Computed values

formula & space group & case & theory & remark & result & measured \\
\hline
Fm-3m LuS(100) on Pbca PdSe2(001) & - & - & r²SCAN+rVV10 & this method failed a lab check: work of separation & W_sep 1.67 J/m² & - \\
AgIn5 & P4/mmm & - & r²SCAN & - & bare conduction-electron plasma energy Ep 9.42 eV; minimum principal-axis bare plasma energy ħω_p,min 9.00 eV; energy of the lowest plasmon mode 10.91 eV; plasmonic FOM (−Re ε/Im ε) at 633 nm 2.5; solar absorptance of an opaque sample 10 %; visible transmittance T_vis at a film thickness of 10 nm 16 % & - \\
HoNi6Pt24Pb(100) & #6 & - & r²SCAN & - & E_surf 1.65 J/m² & - \\
YCd4O(BO3)3 & Cm & - & GGA-PBE & - & cell parameter a 8.011 Å; b-axis lattice constant 15.924 Å; angle between the a and c axes 100.21 deg & - \\
K3TlPu2S6 & #12 & - & r²SCAN+rVV10 & - & ΔHf -1.58 eV per atom & - \\
Si3N4 & #62 & - & r²SCAN & - & bulk modulus 279 GPa & Si3N4 (phase not stated): bulk modulus 235 GPa (ceramic) \\
YHfN2 & R-3m & - & r²SCAN & - & ΔHf -1.99 eV per atom & - \\
RbGaCr2O8 & #12 & Ga interstitial & r²SCAN with HSE06 band edges & - & number of unpaired electrons (q = +3) 0.00; number of unpaired electrons (q = +2) 1; number of unpaired electrons (q = +1) 0.00; number of unpaired electrons (q = 0) 1 & - \\